Simulation summary

GaCaBaF7 (space group P2/c, monoclinic) was studied in DFT (r2SCAN), where its vibrational contribution to the entropy at 50 K equals 23 J/(mol K), its vibrational contribution to the entropy at 100 K equals 75 J/(mol K), its vibrational contribution to the entropy at 200 K equals 178 J/(mol K), its vibrational contribution to the entropy at 298 K equals 258 J/(mol K), its vibrational contribution to the entropy at 600 K equals 418 J/(mol K) and its vibrational contribution to the entropy at 1000 K equals 542 J/(mol K).
NASICON-type NaZr2As3O12 was studied in DFT (r2SCAN), where its vibrational contribution to the entropy at 50 K equals 34 J/(mol K), its vibrational contribution to the entropy at 100 K equals 108 J/(mol K), its vibrational contribution to the entropy at 200 K equals 257 J/(mol K), its vibrational contribution to the entropy at 298 K equals 376 J/(mol K), its vibrational contribution to the entropy at 600 K equals 637 J/(mol K) and its vibrational contribution to the entropy at 1000 K equals 851 J/(mol K).
Within r²SCAN+U, CrSO4F (space group C2/c, monoclinic) is found to have a vibrational contribution to the entropy at 100 K of 25.2 J/(mol K), a vibrational contribution to the entropy at 200 K of 70.0 J/(mol K), a vibrational contribution to the entropy at 298 K of 110.6 J/(mol K), a vibrational contribution to the entropy at 600 K of 203.7 J/(mol K) and a vibrational contribution to the entropy at 1000 K of 284.9 J/(mol K).
Within DFT (r2SCAN), NiBiIO6 (space group P-31c, trigonal) is found to have a vibrational contribution to the entropy at 50 K of 16.2 J/(mol K), a vibrational contribution to the entropy at 100 K of 51.3 J/(mol K), a vibrational contribution to the entropy at 200 K of 123.3 J/(mol K), a vibrational contribution to the entropy at 298 K of 185.4 J/(mol K), a vibrational contribution to the entropy at 600 K of 320.4 J/(mol K) and a vibrational contribution to the entropy at 1000 K of 429.3 J/(mol K).
PtCr3 (space group Pm-3n, cubic) was studied in DFT (r2SCAN), where its vibrational contribution to the entropy at 50 K equals 8.4 J/(mol K), its vibrational contribution to the entropy at 100 K equals 34.4 J/(mol K), its vibrational contribution to the entropy at 200 K equals 84.8 J/(mol K), its vibrational contribution to the entropy at 298 K equals 120.4 J/(mol K), its vibrational contribution to the entropy at 600 K equals 187.6 J/(mol K) and its vibrational contribution to the entropy at 1000 K equals 238.0 J/(mol K).
Within DFT (r2SCAN), TbBi2O4I (space group P4/mmm) is found to have a vibrational contribution to the entropy at 50 K of 32.8 J/(mol K), a vibrational contribution to the entropy at 100 K of 85.6 J/(mol K), a vibrational contribution to the entropy at 200 K of 172.0 J/(mol K), a vibrational contribution to the entropy at 298 K of 236.8 J/(mol K), a vibrational contribution to the entropy at 600 K of 364.8 J/(mol K) and a vibrational contribution to the entropy at 1000 K of 464.8 J/(mol K).
Within DFT (r2SCAN), arsenopyrite-type RhP2 is found to have a vibrational contribution to the entropy at 50 K of 1.8 J/(mol K), a vibrational contribution to the entropy at 100 K of 10.5 J/(mol K), a vibrational contribution to the entropy at 200 K of 36.3 J/(mol K), a vibrational contribution to the entropy at 298 K of 59.1 J/(mol K), a vibrational contribution to the entropy at 600 K of 106.2 J/(mol K) and a vibrational contribution to the entropy at 1000 K of 143.4 J/(mol K).
Within DFT (r2SCAN), orthorhombic perovskite ZrPbO3 (space group Pbam, orthorhombic) is found to have a vibrational contribution to the entropy at 50 K of 18.5 J/(mol K), a vibrational contribution to the entropy at 100 K of 47.0 J/(mol K), a vibrational contribution to the entropy at 200 K of 98.0 J/(mol K), a vibrational contribution to the entropy at 298 K of 136.5 J/(mol K), a vibrational contribution to the entropy at 600 K of 215.5 J/(mol K) and a vibrational contribution to the entropy at 1000 K of 277.5 J/(mol K).
Within r²SCAN+U, MoMg2O4 (space group P4122, tetragonal) is found to have a vibrational contribution to the entropy at 50 K of 3.5 J/(mol K), a vibrational contribution to the entropy at 100 K of 18.2 J/(mol K), a vibrational contribution to the entropy at 200 K of 63.7 J/(mol K), a vibrational contribution to the entropy at 298 K of 109.2 J/(mol K), a vibrational contribution to the entropy at 600 K of 212.1 J/(mol K) and a vibrational contribution to the entropy at 1000 K of 296.8 J/(mol K).
Within r²SCAN+U, Ca3ZnMnO6 (space group R-3c) is found to have a vibrational contribution to the entropy at 50 K of 9 J/(mol K), a vibrational contribution to the entropy at 100 K of 45 J/(mol K), a vibrational contribution to the entropy at 200 K of 136 J/(mol K), a vibrational contribution to the entropy at 298 K of 217 J/(mol K), a vibrational contribution to the entropy at 600 K of 385 J/(mol K) and a vibrational contribution to the entropy at 1000 K of 520 J/(mol K).
Within r²SCAN+U, Mn4Be3Si3O12Se (space group P-43n, cubic) is found to have a vibrational contribution to the entropy at 50 K of 23 J/(mol K), a vibrational contribution to the entropy at 100 K of 90 J/(mol K), a vibrational contribution to the entropy at 200 K of 237 J/(mol K), a vibrational contribution to the entropy at 298 K of 370 J/(mol K), a vibrational contribution to the entropy at 600 K of 681 J/(mol K) and a vibrational contribution to the entropy at 1000 K of 950 J/(mol K).
Within DFT (r2SCAN), Fe3Co3Si2 (space group R3m) is found to have a vibrational contribution to the entropy at 50 K of 4.0 J/(mol K), a vibrational contribution to the entropy at 100 K of 32.0 J/(mol K), a vibrational contribution to the entropy at 200 K of 112.0 J/(mol K), a vibrational contribution to the entropy at 298 K of 176.8 J/(mol K), a vibrational contribution to the entropy at 600 K of 306.4 J/(mol K) and a vibrational contribution to the entropy at 1000 K of 406.4 J/(mol K).